Calculated properties

| compound | symmetry | theory | remark | result |
|---|---|---|---|---|
| SrLaAgTeSe₂ | Cmcm | r²SCAN+rVV10 | elastically unstable | elastic constant (C11) 94.7 GPa; elastic constant (C12) 27.5 GPa; elastic constant (C13) 15.1 GPa; elastic constant (C22) 52.9 GPa; elastic constant (C23) 22.5 GPa; elastic constant (C33) 67.1 GPa |
| BaInGe | P3m1 | DFT (r2SCAN) | - | elastic constant (C11) 90.7 GPa; elastic constant (C12) 20.6 GPa; elastic constant (C13) 21.1 GPa; elastic constant (C33) 58.0 GPa; elastic constant (C44) 30.5 GPa; elastic constant (C14) -9.8 GPa |
| Ca4GdO(BO3)3 | Cm | DFT (r2SCAN) | - | elastic constant (C11) 174 GPa; elastic constant (C12) 69.5 GPa; elastic constant (C13) 84.5 GPa; elastic constant (C22) 179 GPa; elastic constant (C23) 70.8 GPa; elastic constant (C33) 167 GPa |
| Mg6RhPt2 | P-3m1 | DFT (r2SCAN) | - | elastic constant (C11) 164 GPa; elastic constant (C12) 71.3 GPa; elastic constant (C13) 34.9 GPa; elastic constant (C33) 170 GPa; elastic constant (C44) 17.3 GPa; elastic constant (C14) -17.6 GPa |
| Y₆ZnGe₂S₁₄ | P3 | DFT (r2SCAN) | - | elastic constant (C15) -1.5 GPa |
| NaSi2O4(OH)·H2O | Fdd2 | DFT (r2SCAN) | - | elastic constant (C11) 61.5 GPa; elastic constant (C12) 51.8 GPa; elastic constant (C13) 19.4 GPa; elastic constant (C22) 118 GPa; elastic constant (C23) 30.4 GPa; elastic constant (C33) 80.4 GPa |
| Nb3VC2P2 | P3m1 | DFT (r2SCAN) | - | elastic constant (C11) 384 GPa; elastic constant (C12) 119 GPa; elastic constant (C13) 170 GPa; elastic constant (C33) 412 GPa; elastic constant (C44) 198 GPa; elastic constant (C14) 7.9 GPa |
| Hf₂S₃ | R3̄ | DFT (r2SCAN) | - | elastic constant (C15) 4.4 GPa |
| MnFeZn₂ | I4/mmm | DFT (r2SCAN) | - | elastic constant (C11) 166 GPa; elastic constant (C12) 106 GPa; elastic constant (C13) 88.3 GPa; elastic constant (C33) 150 GPa; elastic constant (C44) 97.9 GPa; elastic constant (C66) 93.2 GPa |
| Sc2In2N | R-3m | DFT (r2SCAN) | - | elastic constant (C11) 171 GPa; elastic constant (C12) 56.3 GPa; elastic constant (C13) 35.2 GPa; elastic constant (C33) 225 GPa; elastic constant (C44) 20.2 GPa; elastic constant (C14) 11.2 GPa |
| Sc₃IrB₇ | Cmcm | DFT (r2SCAN) | - | elastic constant (C11) 451 GPa; elastic constant (C12) 88.8 GPa; elastic constant (C13) 94.4 GPa; elastic constant (C22) 402 GPa; elastic constant (C23) 89.2 GPa; elastic constant (C33) 478 GPa |
| Hf₂Ni₃Si | P6₃/mmc | DFT (r2SCAN) | - | elastic constant (C11) 334 GPa; elastic constant (C12) 108 GPa; elastic constant (C13) 119 GPa; elastic constant (C33) 370 GPa; elastic constant (C44) 81.0 GPa |